{"compound": "Hf3SnN (hafnium tin nitride)", "space_group": "Cmcm", "system": "spin-orbit: if heavy", "method": "the bands' velocities (r2SCAN, with PBEsol's spin-orbit correction)", "plasma energy in r2SCAN, with any correction for spin-orbit coupling [eV]": 3.16}